Computed values

## cubic IrTcZr2 (space group Fm-3m)
r2SCAN results
unit cell volume (16 atoms): 281.8 Å³

## hexagonal Sc4Sb3Te (space group P63/mmc)
r2SCAN+rVV10 results
conventional cell volume (16 atoms): 403.2 Å³

## orthorhombic Al3Ru3W2 (space group Amm2)
HSE06 results
cell volume V (16 atoms): 227.3 Å³

## tetragonal Rb2TeO2F4 (space group I4/m)
PBEsol results
volume of the conventional unit cell: 349.0 Å³
number of formula units Z: 2

## orthorhombic ZnPd2V (space group Fmmm)
MACE-MPA-0 (machine-learned potential) results
volume of the unit cell: 232.6 Å³
number of formula units Z: 4

## HgZn2CdSSe3 (space group Cm)
HSE06 results
conventional cell volume: 402.0 Å³
number of formula units Z: 2
volume per atom: 25.13 Å³

## tetragonal CuHf (space group P4/nmm)
HSE06 results
cell volume (4 atoms): 68.38 Å³

## L12 NiAu3 (space group Pm-3m)
PBEsol results
volume of the unit cell: 61.61 Å³
number of formula units Z: 1
volume per atom: 15.40 Å³

## monoclinic ZrSe3 (zirconium triselenide) (space group P21/m)
HSE06+D3 results
unit cell volume: 193.5 Å³
number of formula units Z: 2

## monoclinic HgSe (mercury(II) selenide) (space group C2/c)
optB86b-vdW results
volume of the unit cell: 215.4 Å³
number of atoms in the cell: 8
volume per atom: 26.92 Å³

## AlGa3N4 (space group Cm)
r2SCAN results
unit cell volume (32 atoms): 357.4 Å³

## hexagonal WNbC2 (space group P-6m2)
r2SCAN results
volume of the conventional unit cell: 43.88 Å³
number of formula units Z: 1

## rhombohedral PdNiMg2O6 (space group R3)
PBEsol results
unit cell volume (hexagonal axes): 296.3 Å³
number of atoms in the cell: 30

## tetragonal In5PAs4 (space group I-4m2)
rev-vdW-DF2 results
unit cell volume: 580.5 Å³
number of formula units Z: 2
volume per atom: 29.03 Å³

## CaPt2GeSi (space group P4/nmm)
PET-OMAD-S (machine-learned potential) results
conventional cell volume (Z = 2): 177.8 Å³
volume per atom: 17.78 Å³

## YCo3B2 (space group P6/mmm)
r2SCAN+rVV10 results
unit cell volume: 63.55 Å³
number of atoms in the cell: 6

## trigonal Al35GdN36 (space group P3m1)
r2SCAN results
unit cell volume (Z = 1): 763.2 Å³

## cubic HgBaRbAs (space group F-43m)
r2SCAN results
cell volume (16 atoms): 541.3 Å³

## tetragonal AuZr3 (space group P4/mmm)
HSE06 results
volume of the conventional unit cell: 86.16 Å³
number of formula units Z: 1
volume per atom: 21.54 Å³

## tetragonal KLaF4 (potassium lanthanum tetrafluoride) (space group I41/amd)
r2SCAN results
cell volume V (24 atoms): 408.0 Å³

## monoclinic SnZrSe4 (space group P2/m)
LDA results
unit cell volume (6 atoms): 146.7 Å³

## orthorhombic In3Mg2Ba3 (space group Cmcm)
r2SCAN results
unit cell volume: 1131 Å³
number of atoms in the cell: 32

## cubic RuCo (space group Pm-3m)
MACE-MPA-0 (machine-learned potential) results
conventional cell volume (Z = 1): 25.09 Å³

## monoclinic CuCsTe (space group P21/m)
HSE06 results
cell volume V (6 atoms): 263.2 Å³

## tetragonal CuNi4La2Ge3 (space group P-4m2)
r2SCAN results
cell volume V: 168.2 Å³
number of atoms in the cell: 10

## Co5WSi4 (space group P4/mmm)
PBEsol results
unit cell volume: 108.5 Å³
number of formula units Z: 1

## monoclinic AlIn2TeSe2 (space group Cm)
HSE06+D3 results
unit cell volume (Z = 4): 732.5 Å³

## tetragonal NaLiSO4 (space group I-4)
r2SCAN results
volume of the unit cell (14 atoms): 188.3 Å³

## tetragonal HgScC2 (space group P4/nmm)
PBE results
unit cell volume: 133.9 Å³
number of atoms in the cell: 8

## TaNbWC3 (space group Imm2)
PBE results
unit cell volume (12 atoms): 131.3 Å³
volume per atom: 10.94 Å³

## Hf3PtCu2Zn3 (space group P-62m)
PBEsol results
cell volume V: 143.2 Å³
number of atoms in the cell: 9

## hexagonal CuF3 (copper trifluoride) (space group P6322)
r2SCAN results
cell volume V: 84.89 Å³
number of formula units Z: 2